Compound & Space group & System & Method & Remark & CBM depth below vacuum [eV] \\
\hline
rhombohedral barium cyanamide (11-20) & R-3c & outermost layer 2 N, subsurface Ba$_{2}$C$_{2}$, from the bulk band edges & DFT-r2SCAN & - & 1.75 \\
cubic Cs$_{3}$BiO$_{3}$ (1 1 0) & P2$_{1}$3 & outermost layer O, subsurface CsO$_{2}$, from the bulk band edges & r²SCAN+rVV10 & - & 0.63 \\
C2H8Cl2CuN4 & C2/c & (001) surface, ending in H (out of H3N) over half a plane of H, half a plane of C2H4, half a plane of H, CN, Cl, H2N (out of H3N) and HN, from the bulk band edges & r²SCAN+rVV10 & - & 4.29 \\
monoclinic KAl$_{2}$NbO$_{6}$ (0 0 1) & C2/c & 5.7 Å film & TASK & - & 1.25 \\
monoclinic strontium pyrophosphate (1 1 0) & C2/m & 5.7 Å film & DFT-r2SCAN & - & 1.05 \\
kesterite-type copper zinc germanium selenide (1 1 0) & - & outermost layer CuGeSe$_{2}$, subsurface CuZnSe$_{2}$, from the bulk band edges & DFT-r2SCAN & - & 4.84 \\
DyAlO3 & Pnma & (100) surface, ending in 2 O over Dy, from the bulk band edges & DFT-r2SCAN & 4f levels left out & 0.72 \\
cubic Sr$_{6}$ZrO$_{8}$ (2 1 0) & Fm-3m & outermost layer O, subsurface 2 Sr (out of Sr$_{2}$ZrO$_{2}$) and O, from the bulk band edges & DFT-HSE06 & - & -0.49 \\